Computed values

tetragonal NaYTe₄O₁₀ [P4₂/nbc]
functional: LAK
conventional cell volume (64 atoms): 1106 Å³

LiWO2 [R-3m]
functional: PET-OMat-S (machine-learned potential)
conventional cell volume (hexagonal axes): 115.1 Å³
number of formula units Z: 3

trigonal Ga₃PSb₂ [P3m1]
functional: PET-OMat-S+D3(BJ) (machine-learned potential)
conventional cell volume: 309.9 Å³
number of formula units Z: 2
volume per atom: 25.83 Å³

rhombohedral antimony
functional: CHGNet 0.3.0 (machine-learned potential)
remark: doubtful: it relaxed to a cell whose proportions differ from the given one's by over 8%
conventional cell volume (hexagonal axes, 6 atoms): 184.2 Å³
volume per atom: 30.70 Å³

antifluorite rubidium telluride [Fm-3m]
functional: GGA-PBEsol
conventional cell volume (Z = 4): 599.5 Å³
volume per atom: 49.95 Å³

H4Hg2N2BrCl [Pmm2]
functional: r²SCAN+D3(BJ)
conventional cell volume (10 atoms): 157.7 Å³

α-diplatinum silicide
functional: PET-MAD-S 1.6 (machine-learned potential)
remark: doubtful
conventional cell volume (6 atoms): 92.59 Å³
volume per atom: 15.43 Å³

cubic Sc₁₂Co₆Sb (scandium cobalt antimonide) [Im-3]
functional: r²SCAN
conventional cell volume: 725.0 Å³
number of atoms in the cell: 38

normal spinel magnesium gallate
functional: GFN1-xTB (tight binding)
conventional cell volume: 617.8 Å³
number of atoms in the cell: 56

trigonal In₃P₂As [P3m1]
functional: PBEsol+D3(BJ)-ATM
conventional cell volume (6 atoms): 153.7 Å³

orthorhombic Hf-Ta-Zn compound HfTaZn [Ima2]
functional: DFT-LDA
conventional cell volume: 202.7 Å³
number of formula units Z: 4

triclinic Ta₂NbMo₃Co₁₅Pt₃ [P1]
functional: PET-OMat-S (machine-learned potential)
conventional cell volume: 299.4 Å³
number of formula units Z: 1
volume per atom: 12.48 Å³

tetragonal Na-Mg-Cu compound Na₄MgCu [I422]
functional: PET-OMAD-S (machine-learned potential)
conventional cell volume (12 atoms): 331.2 Å³
volume per atom: 27.60 Å³

tetragonal iron trigallide [P4₂/mnm]
functional: PET-OMAD-S+D3(BJ) (machine-learned potential)
conventional cell volume (Z = 4): 238.5 Å³

tetragonal Hg-Sn-Bi compound HgSnBi₂ [I-42d]
functional: GGA-PBEsol
conventional cell volume: 604.2 Å³
number of formula units Z: 4

trigonal CoNiPBr [P3m1]
functional: GGA-PBE
conventional cell volume: 71.74 Å³
number of atoms in the cell: 4
volume per atom: 17.93 Å³

La8TiP [C2]
functional: r²SCAN
conventional cell volume: 652.6 Å³
number of formula units Z: 2
volume per atom: 32.63 Å³

rhombohedral FeScF₆ (iron scandium fluoride) [R-3]
functional: GGA-PBEsol
remark: doubtful: two programs disagree under PBEsol
conventional cell volume (hexagonal axes): 354.1 Å³
number of atoms in the cell: 24
volume per atom: 14.75 Å³

tetragonal Ag₂AlBSe₄ [I-4]
functional: r²SCAN
conventional cell volume (16 atoms): 349.6 Å³
volume per atom: 21.85 Å³

HfAuIn [F-43m]
functional: DFT-LDA
conventional cell volume (12 atoms): 251.9 Å³

rhombohedral tin sesquioxide [R-3]
functional: DFT-LDA
conventional cell volume (hexagonal axes): 487.3 Å³
number of formula units Z: 6

monoclinic InBr₂Cl [C2]
functional: r²SCAN+D3(BJ)
conventional cell volume: 477.7 Å³
number of formula units Z: 4
volume per atom: 29.86 Å³

cubic Li₆CdI₈ (lithium cadmium iodide) [Fm-3m]
functional: r²SCAN+rVV10
conventional cell volume: 1712 Å³
number of atoms in the cell: 60
volume per atom: 28.53 Å³

orthorhombic Mg-Fe-Pd compound MgFePd [Imma]
functional: PET-OMat-S (machine-learned potential)
conventional cell volume (12 atoms): 191.0 Å³
volume per atom: 15.91 Å³